Crystal; Space group; Case; Theory; Remark; Result
Cr-Zn-Ga compound Cr2Zn9Ga3; P-3m1, trigonal; -; DFT (r2SCAN); -; mass density 6.96 g/cc
Zr-Ir-In compound Zr3Ir2In3; P-62m, hexagonal; -; DFT (r2SCAN); -; "number of electrons in occupied 5p states per In atom 2.3; barycentre of the filled part of the In 5p band referenced to the Fermi energy -3.06 eV"
sodium praseodymium telluride NaPrTe2; Fd-3m, cubic; Pr on the Na site, at the chemical potential limit most favorable to the defect; r2SCAN+rVV10 with HSE06 band edges; further charges may be stable; ΔH_f (E_F = E_VBM + E_g/2) -1.04 eV
nickel tantalum oxide NiTaO4; I41md, tetragonal; (110) surface, 7.0-Å-thick slab; GW (G0W0 from r2SCAN); -; calculated bandgap 1.90 eV